First-principles data

HfTi4In5 (P4/mmm); r2SCAN; g(E_F): 0.50 per eV per atom
Y2MgNi (P4/mmm); r2SCAN; g(E_F): 0.67 per eV per atom
Zr6NiS2 (P-62m); r2SCAN; g(E_F): 0.52 per eV per atom
Zr2GeSb (R-3m); r2SCAN; g(E_F): 0.50 per eV per atom
Ti4NSe5 (C2/m); r2SCAN; g(E_F): 0.48 per eV per atom
Bi8S3 (R-3m); r²SCAN+rVV10; g(E_F): 0.060 per eV per atom
Ni2Sn5 (C2/c); r2SCAN; g(E_F): 0.39 per eV per atom
Ti3P-type La3Ge; r2SCAN; g(E_F): 0.76 per eV per atom
V6IrSb (Pm-3); r2SCAN; g(E_F): 1.03 per eV per atom
MgRh5Ga4 (P4/mmm); r2SCAN; g(E_F): 0.19 per eV per atom
Y6GaSe4 (Cmcm); r²SCAN+rVV10; g(E_F): 0.52 per eV per atom
Ca5LaIn3 (P6_3/mcm); r2SCAN; g(E_F): 1.01 per eV per atom